Simulation summary

With r2SCAN+rVV10, we obtain for Ag2ZnI4 in Fd-3m a volume of the conventional unit cell of 1775 Å³ and a number of atoms in the cell of 56.

Calculations on Li<sub>2</sub>AgCl<sub>3</sub> in Immm with HSE06 hybrid DFT yield a unit cell volume of 234.1 Å³ and a number of formula units Z of 2.

Calculations on YCl in R-3m with rev-vdW-DF2 yield a volume of the unit cell (hexagonal axes) of 330.1 Å³ and a number of formula units Z of 6.

Calculations on ZnRuF<sub>7</sub> in Imma with r2SCAN meta-GGA yield a unit cell volume (36 atoms) of 541.8 Å³.

With r2SCAN+rVV10, we obtain for Ba<sub>4</sub>Zn in I4/mmm a unit cell volume of 508.2 Å³, a number of atoms in the cell of 10 and a volume per atom of 50.82 Å³.

Calculations on CeRe<sub>2</sub>O<sub>7</sub> in Cmcm with r2SCAN+U yield a volume of the conventional unit cell of 509.6 Å³ and a number of atoms in the cell of 40.

Calculations on Rb<sub>8</sub>Hf<sub>4</sub>AsF<sub>21</sub> in P3m1 with r2SCAN meta-GGA yield a volume of the conventional unit cell (Z = 1) of 647.7 Å³.

With PBEsol+D3, we obtain for AsNO in P3<sub>2</sub> a unit cell volume (Z = 3) of 115.1 Å³.

With WC, we obtain for HfZrTiGeO<sub>8</sub> in Pmmm a unit cell volume of 135.7 Å³, a number of atoms in the cell of 12 and a volume per atom of 11.31 Å³.

With DFT (PBE), we obtain for Ca<sub>3</sub>GeAs in Pm-3m a cell volume of 166.8 Å³ and a number of atoms in the cell of 5.

Calculations on Zr<sub>3</sub>AlSe in Cmcm with HSE12s yield a conventional cell volume (20 atoms) of 425.0 Å³ and a volume per atom of 21.25 Å³.

Calculations on YGa in Cmcm with HSE06 hybrid DFT yield a unit cell volume of 192.8 Å³, a number of atoms in the cell of 8 and a volume per atom of 24.09 Å³.

With LDA+SOC, we obtain for Na<sub>2</sub>UO<sub>4</sub> in Pbam a unit cell volume of 182.8 Å³, a number of formula units Z of 2 and a volume per atom of 13.06 Å³.

Calculations on HfNH in F-43m with B1WC yield a unit-cell volume (12 atoms) of 118.2 Å³.

Calculations on In<sub>3</sub>Se<sub>4</sub> in Fd-3m with rMS-RPBEl yield a cell volume of 1597 Å³ and a number of atoms in the cell of 56.

With r2SCAN+rVV10, we obtain for SrN<sub>2</sub> in I4/mmm a volume of the conventional unit cell (Z = 2) of 91.14 Å³.

Calculations on TiBe in Pm-3m with DFT (PBEsol) yield a unit cell volume (Z = 1) of 24.54 Å³.

With r2SCAN meta-GGA, we obtain for Ta<sub>3</sub>Cr in P4/mmm a unit cell volume (Z = 1) of 65.65 Å³.

Calculations on Hg<sub>4</sub>SSe<sub>3</sub> in Amm2 with r2SCAN meta-GGA yield a volume of the conventional unit cell of 460.5 Å³, a number of atoms in the cell of 16 and a volume per atom of 28.78 Å³.

Calculations on EuZn in Pm-3m with r2SCAN meta-GGA yield a cell volume of 51.44 Å³ and a number of formula units Z of 1.

With r2SCAN meta-GGA, we obtain for LaLiSi<sub>3</sub> in I4mm a volume of the conventional unit cell (Z = 2) of 187.9 Å³ and a volume per atom of 18.79 Å³.

With DFT (PBEsol), we obtain for Cd2GeSe4 in Aem2 (remark: doubtful: it relaxed to a cell whose proportions differ from the given one's by over 8%) a volume of the conventional unit cell of 729.8 Å³ and a number of formula units Z of 4.

With DFT (PBEsol), we obtain for CuFeRh<sub>2</sub>F<sub>12</sub> in P-1 a unit cell volume (16 atoms) of 186.6 Å³.

With PET-MAD-S 1.6 (machine-learned potential), we obtain for In<sub>3</sub>GaAs<sub>2</sub>Sb<sub>2</sub> in Pmm2 a cell volume V of 240.7 Å³ and a number of atoms in the cell of 8.